First-principles data

[r2SCAN] D019 Co3Pt [P6_3/mmc], dilute limit of Si doping (remark: it replaces Co; with a chemical potential of -0.1 eV for the replaced atom): heat of solution from its element = -0.73 eV